Calculated properties

With r²SCAN+U, we obtain for Ba2CoRhO6 (I4/mmm) an interband part of Im ε(ω) at a photon energy of 0.5 eV of 2.0, an interband part of Im ε(ω) at a photon energy of 0.75 eV of 4.9, an interband part of Im ε(ω) at a photon energy of 1 eV of 3.1, an interband part of Im ε(ω) at a photon energy of 1.25 eV of 4.8, an interband part of Im ε(ω) at a photon energy of 1.5 eV of 9.1 and an interband part of Im ε(ω) at a photon energy of 2 eV of 8.3.
Calculations on rock-salt thorium nitride with r2SCAN meta-GGA yield an interband part of Im ε(ω) at a photon energy of 0.5 eV of 0.00, an interband part of Im ε(ω) at a photon energy of 0.75 eV of 0.00, an interband part of Im ε(ω) at a photon energy of 1 eV of 0.00, an interband part of Im ε(ω) at a photon energy of 1.25 eV of 0.63, an interband part of Im ε(ω) at a photon energy of 1.5 eV of 7.9 and an interband part of Im ε(ω) at a photon energy of 2 eV of 4.0.
With r2SCAN meta-GGA, we obtain for orthorhombic Sr3Au3Ge2 (Cmcm, No. 63) an interband part of Im ε(ω) at a photon energy of 0.5 eV of 36, an interband part of Im ε(ω) at a photon energy of 0.75 eV of 43, an interband part of Im ε(ω) at a photon energy of 1 eV of 26, an interband part of Im ε(ω) at a photon energy of 1.25 eV of 19, an interband part of Im ε(ω) at a photon energy of 1.5 eV of 20 and an interband part of Im ε(ω) at a photon energy of 2 eV of 16.
With r2SCAN meta-GGA, we obtain for tetragonal Ba2PtGaAl2 (P4mm, No. 99) an interband part of Im ε(ω) at a photon energy of 3 eV of 9.5 and an interband part of Im ε(ω) at a photon energy of 5 eV of 4.9.
Calculations on PtAg3 (C2/m) with r2SCAN meta-GGA yield an interband part of Im ε(ω) at a photon energy of 0.5 eV of 53, an interband part of Im ε(ω) at a photon energy of 0.75 eV of 26, an interband part of Im ε(ω) at a photon energy of 1 eV of 15, an interband part of Im ε(ω) at a photon energy of 1.25 eV of 15, an interband part of Im ε(ω) at a photon energy of 1.5 eV of 17 and an interband part of Im ε(ω) at a photon energy of 2 eV of 13.
With r2SCAN meta-GGA, we obtain for orthorhombic TiPd3Al (Cmcm, No. 63) an interband part of Im ε(ω) at a photon energy of 0.5 eV of 63, an interband part of Im ε(ω) at a photon energy of 0.75 eV of 39, an interband part of Im ε(ω) at a photon energy of 1 eV of 25, an interband part of Im ε(ω) at a photon energy of 1.25 eV of 19, an interband part of Im ε(ω) at a photon energy of 1.5 eV of 20 and an interband part of Im ε(ω) at a photon energy of 2 eV of 18.
With r2SCAN meta-GGA, we obtain for orthorhombic BaLaZn4 (Imm2, No. 44) an interband part of Im ε(ω) at a photon energy of 0.5 eV of 103, an interband part of Im ε(ω) at a photon energy of 0.75 eV of 61, an interband part of Im ε(ω) at a photon energy of 1 eV of 37, an interband part of Im ε(ω) at a photon energy of 1.25 eV of 29, an interband part of Im ε(ω) at a photon energy of 1.5 eV of 24 and an interband part of Im ε(ω) at a photon energy of 2 eV of 19.
Calculations on orthorhombic LaRhGe2 (Immm, No. 71) with r2SCAN meta-GGA yield an interband part of Im ε(ω) at a photon energy of 3 eV of 14 and an interband part of Im ε(ω) at a photon energy of 5 eV of 12.
With r2SCAN meta-GGA, we obtain for tetragonal La2Co2SnSi (P4mm, No. 99) an interband part of Im ε(ω) at a photon energy of 0.5 eV of 20, an interband part of Im ε(ω) at a photon energy of 0.75 eV of 20, an interband part of Im ε(ω) at a photon energy of 1 eV of 25, an interband part of Im ε(ω) at a photon energy of 1.25 eV of 22, an interband part of Im ε(ω) at a photon energy of 1.5 eV of 17 and an interband part of Im ε(ω) at a photon energy of 2 eV of 13.
Calculations on CoNi2Pt (I4/mmm) with r2SCAN meta-GGA yield an interband part of Im ε(ω) at a photon energy of 3 eV of 12 and an interband part of Im ε(ω) at a photon energy of 5 eV of 5.2.
With r2SCAN meta-GGA, we obtain for orthorhombic La2Zn3Al5 (Ibam, No. 72) an interband part of Im ε(ω) at a photon energy of 3 eV of 18 and an interband part of Im ε(ω) at a photon energy of 5 eV of 8.1.
Calculations on Au6Zn8Ge (R-3) with r2SCAN meta-GGA yield an interband part of Im ε(ω) at a photon energy of 3 eV of 12 and an interband part of Im ε(ω) at a photon energy of 5 eV of 4.4.
Calculations on tetragonal TiPdAl5 (P4/mmm, No. 123) with r2SCAN meta-GGA yield an interband part of Im ε(ω) at a photon energy of 3 eV of 18 and an interband part of Im ε(ω) at a photon energy of 5 eV of 9.2.
With r²SCAN+rVV10, we obtain for rhombohedral LaYPSe (R3m, No. 160) an interband part of Im ε(ω) at a photon energy of 0.5 eV of 4.2, an interband part of Im ε(ω) at a photon energy of 0.75 eV of 8.5, an interband part of Im ε(ω) at a photon energy of 1 eV of 4.6, an interband part of Im ε(ω) at a photon energy of 1.25 eV of 2.0, an interband part of Im ε(ω) at a photon energy of 1.5 eV of 1.1 and an interband part of Im ε(ω) at a photon energy of 2 eV of 0.83.
Calculations on epsilon-Au3In with r2SCAN meta-GGA yield an interband part of Im ε(ω) at a photon energy of 3 eV of 8.5 and an interband part of Im ε(ω) at a photon energy of 5 eV of 4.0.
With r2SCAN meta-GGA, we obtain for triclinic NaYbP2S6 (P-1, No. 2) an interband part of Im ε(ω) at a photon energy of 0.5 eV of 3.9, an interband part of Im ε(ω) at a photon energy of 0.75 eV of 2.2, an interband part of Im ε(ω) at a photon energy of 1 eV of 1.6, an interband part of Im ε(ω) at a photon energy of 1.25 eV of 1.1, an interband part of Im ε(ω) at a photon energy of 1.5 eV of 0.69 and an interband part of Im ε(ω) at a photon energy of 2 eV of 0.31.